Simulation summary

We ran vdW-DF-cx on KBi (P4/mmm) and found that its unit cell volume is 65.98 Å³ and its number of formula units Z is 1.

We ran PBEsol on Mo2CrPtN (P4/mmm) and found that its unit cell volume is 62.95 Å³, its number of atoms in the cell is 5 and its volume per atom is 12.59 Å³.

We ran PET-OMat-S (machine-learned potential) on Ti3Sn5 (Pmmm) and found that its unit cell volume is 172.8 Å³, its number of formula units Z is 1 and its volume per atom is 21.60 Å³.

We ran rVV10 on HfTiTe4 (P-1) and found that its unit-cell volume is 712.9 Å³ and its number of formula units Z is 4.

When TiSi5C6 (P3m1) is calculated with PBEsol, the unit cell volume is 129.8 Å³ and the number of formula units Z is 1.

We ran PBE on Na3AsP2H18 (P-3m1) and found that its conventional cell volume (24 atoms) is 222.5 Å³.

When NaMn3Ti2Ta2O12 (P-1) is calculated with r2SCAN, the volume of the conventional unit cell (Z = 4) is 879.2 Å³.

We ran r2SCAN on hafnium oxide (P6222) and found that its unit-cell volume (9 atoms) is 219.1 Å³ and its volume per atom is 24.35 Å³.

We ran r2SCAN on Ba2Ag5Ge3 (P-4m2) and found that its volume of the unit cell (Z = 1) is 240.0 Å³.

We ran r2SCAN on BAs3N (P1) and found that its unit-cell volume is 1137 Å³ and its number of formula units Z is 10.

When V4Fe4Ir5 (I4/m) is calculated with PBEsol, the volume of the conventional unit cell is 325.8 Å³ and the number of formula units Z is 2.

When Ta2VC3 (Immm) is calculated with LDA, the conventional cell volume is 121.2 Å³ and the number of atoms in the cell is 12.

We ran PBEsol on Cd4S3Te (Cm) and found that its unit cell volume is 431.3 Å³, its number of atoms in the cell is 16 and its volume per atom is 26.96 Å³.

We ran r²SCAN+rVV10 on Ba8Bi4H2O (I4/mmm) and found that its conventional cell volume is 1044 Å³ and its number of atoms in the cell is 30.

We ran WC on CrGeAl2 (I4/mmm) and found that its unit-cell volume is 115.2 Å³ and its number of formula units Z is 2.

When lanthanum oxyiodide (P4/nmm) is calculated with r²SCAN+rVV10, the unit cell volume is 157.6 Å³ and the number of formula units Z is 2.

We ran PBE on CaMgPb (P4/nmm) and found that its unit-cell volume (6 atoms) is 173.1 Å³ and its volume per atom is 28.85 Å³.

We ran r2SCAN on Ag6SnO4(SO4) (I41/amd) and found that its volume of the unit cell (Z = 4) is 932.5 Å³.

When germanium (I4/mmm) is calculated with LDA, the unit cell volume is 191.6 Å³, the number of atoms in the cell is 8 and the volume per atom is 23.95 Å³.

When CuAu-ordered Ga2PAs is calculated with LDA, the unit-cell volume is 84.64 Å³ and the number of atoms in the cell is 4.

We ran HSE06 on Fe3SnAl2 (P4/mmm) (remark: doubtful) and found that its conventional cell volume (6 atoms) is 92.79 Å³.

When B2PAs (Cm) is calculated with PBEsol, the cell volume is 301.3 Å³ and the number of atoms in the cell is 24.

We ran vdW-DF on LiYRhP (F-43m) and found that its volume of the unit cell is 264.3 Å³ and its number of atoms in the cell is 16.

When ZrNH (R-3m) is calculated with r2SCAN, the volume of the conventional unit cell (hexagonal axes) is 196.6 Å³ and the number of atoms in the cell is 18.

We ran PBE on OsGa3 (P42/mnm) and found that its unit-cell volume (Z = 4) is 293.6 Å³ and its volume per atom is 18.35 Å³.

When ScFe3O6 (R3) is calculated with CHGNet 0.3.0 (machine-learned potential), the unit cell volume (hexagonal axes, 30 atoms) is 329.7 Å³.

When Nb8O9N7 (P1) is calculated with r2SCAN, the volume of the unit cell (24 atoms) is 257.3 Å³ and the volume per atom is 10.72 Å³.

We ran LDA on LiLuS2 (I41/amd) and found that its unit-cell volume (Z = 4) is 290.9 Å³.

We ran PBE on vacancy-ordered double perovskite Cs2MoCl6 (Fm-3m) and found that its cell volume V (36 atoms) is 1184 Å³.

When ScTa3 (P4/nmm) is calculated with r2SCAN, the unit cell volume is 157.8 Å³ and the number of formula units Z is 2.

We ran PET-OMat-S (machine-learned potential) on AlInGa2Zn2O8 (Pm) and found that its conventional cell volume is 159.2 Å³, its number of formula units Z is 1 and its volume per atom is 11.37 Å³.

When L21 Fe2NbAl is calculated with r2SCAN, the conventional cell volume (16 atoms) is 202.4 Å³.